{"compound": "trigonal Ce1 La1 O2 S1", "space_group": "P3m1", "method": "r²SCAN", "energy above the convex hull [meV atom⁻¹]": 1, "atomization energy per atom [eV/atom]": 6.73, "crystal density [g/cc]": 5.86}
{"compound": "monoclinic At1 Bi1 Cl4", "space_group": "C2/c", "method": "r2SCAN+rVV10", "energy above the convex hull [meV atom⁻¹]": 76, "crystal density [g/cc]": 3.94, "DFT+SOC formation energy [eV/atom]": -0.818}
{"compound": "rhombohedral Ce3 Na3 S8 Th1", "space_group": "R-3m", "method": "r2SCAN+rVV10", "energy above the convex hull [meV atom⁻¹]": 43, "atomization energy per atom [eV/atom]": 5.24, "crystal density [g/cc]": 4.14, "DFT+SOC formation energy [eV/atom]": -2.083}
{"compound": "tetragonal S1 Sr2", "space_group": "P4/nmm", "method": "r2SCAN+rVV10", "energy above the convex hull [meV atom⁻¹]": 76, "atomization energy per atom [eV/atom]": 3.91, "crystal density [g/cc]": 3.16}
{"compound": "monoclinic Cu1 O6 Pt1 W1", "space_group": "Pc", "method": "r²SCAN", "energy above the convex hull [meV atom⁻¹]": 71, "atomization energy per atom [eV/atom]": 5.18, "crystal density [g/cc]": 9.13, "DFT+SOC formation energy [eV/atom]": -1.343}
{"compound": "C14H18BrF2NO3", "space_group": "P21", "method": "r2SCAN+rVV10", "energy above the convex hull [meV atom⁻¹]": 236, "atomization energy per atom [eV/atom]": 4.61, "crystal density [g/cc]": 1.61}
{"compound": "CsTlPo2", "space_group": "I4/mcm", "method": "r2SCAN+rVV10", "energy above the convex hull [meV atom⁻¹]": 48, "atomization energy per atom [eV/atom]": 2.57, "crystal density [g/cc]": 7.55, "DFT+SOC formation energy [eV/atom]": -0.546}
{"compound": "Sc3AsO7", "space_group": "C2221", "method": "r²SCAN", "energy above the convex hull [meV atom⁻¹]": 18, "atomization energy per atom [eV/atom]": 6.25, "crystal density [g/cc]": 4.57}
{"compound": "monoclinic Cl6 Co1 Cs1 Tl1", "space_group": "C2", "method": "r2SCAN+U+rVV10", "energy above the convex hull [meV atom⁻¹]": 40, "crystal density [g/cc]": 3.53, "DFT+SOC formation energy [eV/atom]": -1.246}
{"compound": "cubic Co1 O6 Sr2 Ta1", "space_group": "Fm-3m", "method": "r²SCAN", "energy above the convex hull [meV atom⁻¹]": 0.0, "atomization energy per atom [eV/atom]": 6.16, "crystal density [g/cc]": 7.25, "DFT+SOC formation energy [eV/atom]": -2.830}
{"compound": "monoclinic Li1 O13 P3 V3", "space_group": "P21/m", "method": "r2SCAN+U", "energy above the convex hull [meV atom⁻¹]": 34, "crystal density [g/cc]": 3.20}
{"compound": "trigonal Al1 Ba2 F11 Sn2", "space_group": "P32", "method": "r²SCAN", "energy above the convex hull [meV atom⁻¹]": 57, "atomization energy per atom [eV/atom]": 4.92, "crystal density [g/cc]": 4.59, "DFT+SOC formation energy [eV/atom]": -3.424}
{"compound": "triclinic B6 Ba7 Cr1 O18", "space_group": "P-1", "method": "r2SCAN+U", "energy above the convex hull [meV atom⁻¹]": 19, "crystal density [g/cc]": 4.86}
{"compound": "monoclinic Mn1 O6 Pa1 Pb1", "space_group": "C2", "method": "r²SCAN", "energy above the convex hull [meV atom⁻¹]": 180, "atomization energy per atom [eV/atom]": 5.60, "crystal density [g/cc]": 8.26, "DFT+SOC formation energy [eV/atom]": -2.308}
{"compound": "monoclinic Ag1 F8 Hg2 Rh1", "space_group": "P2/m", "method": "r2SCAN+rVV10", "energy above the convex hull [meV atom⁻¹]": 38, "atomization energy per atom [eV/atom]": 3.07, "crystal density [g/cc]": 7.82, "DFT+SOC formation energy [eV/atom]": -1.597}
{"compound": "monoclinic Br5 Fe1 H2", "space_group": "P21/m", "method": "r2SCAN+U+rVV10", "energy above the convex hull [meV atom⁻¹]": 71, "crystal density [g/cc]": 3.26}
{"compound": "trigonal Gd2 Mo1 O9 Ra3", "space_group": "P-3m1", "method": "r²SCAN", "energy above the convex hull [meV atom⁻¹]": 0.0, "atomization energy per atom [eV/atom]": 5.98, "crystal density [g/cc]": 8.34, "DFT+SOC formation energy [eV/atom]": -3.068}
{"compound": "trigonal Ag1 Cl6 Co1 Pu1", "space_group": "P-31c", "method": "r2SCAN+U", "energy above the convex hull [meV atom⁻¹]": 47, "crystal density [g/cc]": 4.55}
{"compound": "orthorhombic Be1 Rb1 Rh1 Se3", "space_group": "Cmcm", "method": "r²SCAN", "energy above the convex hull [meV atom⁻¹]": 49, "atomization energy per atom [eV/atom]": 3.77, "crystal density [g/cc]": 5.17}
{"compound": "tetragonal Co2 O8 Pa1 Th1", "space_group": "I-4m2", "method": "r2SCAN+U", "energy above the convex hull [meV atom⁻¹]": 156, "crystal density [g/cc]": 7.05, "DFT+SOC formation energy [eV/atom]": -2.590}
{"compound": "tetragonal Ag1 La5 S8", "space_group": "I-4", "method": "r²SCAN", "energy above the convex hull [meV atom⁻¹]": 28, "atomization energy per atom [eV/atom]": 5.54, "crystal density [g/cc]": 5.28}
{"compound": "monoclinic Ag2 S4 Tl2 Zr1", "space_group": "C2/m", "method": "r²SCAN", "energy above the convex hull [meV atom⁻¹]": 38, "atomization energy per atom [eV/atom]": 3.84, "crystal density [g/cc]": 6.72, "DFT+SOC formation energy [eV/atom]": -0.757}
{"compound": "monoclinic Li1 O8 Tb1 W2", "space_group": "P2/c", "method": "r²SCAN", "remark": "4f levels left out", "energy above the convex hull [meV atom⁻¹]": 0.0, "crystal density [g/cc]": 7.53, "DFT+SOC formation energy [eV/atom]": -2.730}
{"compound": "rhombohedral Ba4 Br1 I1 N2", "space_group": "R-3m", "method": "r2SCAN+rVV10", "energy above the convex hull [meV atom⁻¹]": 1, "atomization energy per atom [eV/atom]": 4.08, "crystal density [g/cc]": 5.42, "DFT+SOC formation energy [eV/atom]": -1.399}